Computed values

Within HSE06, Cs2Ag2UTe4 [No. 12] is found to have a computed band-gap energy of 1.2 eV.
Within HSE06, Rb2AgInCl6 double perovskite [No. 225] is found to have a computed band-gap energy of 2.4 eV.
Within HSEsol, Pt7Ni2 [No. 162] (external pressure of 7.5 GPa) is found to have a computed band-gap energy of 0.0 eV.
Within evGW0, zinc-blende InAs [F-43m] (on the r2SCAN+rVV10 structure) is found to have a computed band-gap energy of 0.4 eV. In the lab, it shows a band gap of 0.36 eV (cubic, 300 K).
Within HSE06 with spin-orbit coupling, germanium telluride [No. 62] is found to have a computed band-gap energy of 0.5 eV. Experimentally, GeTe (amorphous) has an optical gap of 0.7 eV (amorphous).
Rb6IF12 [No. 148] was studied in HSE06, where its computed band-gap energy equals 0.1 eV.
Within HISS, Fe5Ru4Si3 [No. 44] (in the Fe5Co4Si3 lattice) is found to have a computed band-gap energy of 0.0 eV.
Within HSE06, Bi3In5S12 [No. 12] is found to have a computed band-gap energy of 2.1 eV.
Ca2Rh5InB2 [No. 127] was studied in r2SCAN, where its computed band-gap energy equals 0.0 eV.
Within r2SCAN, Ba6PdAg [No. 148] is found to have a computed band-gap energy of 0.0 eV.
La3CuGeSe7 [No. 173] was studied in r2SCAN+D3(BJ), where its computed band-gap energy equals 1.6 eV. Measurements on it find a band gap of 2.0 eV (hexagonal, approximate value).
Within r2SCAN, InGa7N8 [Cm] is found to have a computed band-gap energy of 1.9 eV.
MgCd2I6 [No. 12] was studied in HSE06, where its computed band-gap energy equals 3.1 eV.
LuSeBr [Pmmn] was studied in HSE06, where its computed band-gap energy equals 3.1 eV.
Sr2YCu2CrO8 [No. 123] was studied in HSE06, where its computed band-gap energy equals 0.4 eV.
Be2PN3 [No. 36] was studied in HSE06, where its computed band-gap energy equals 6.3 eV.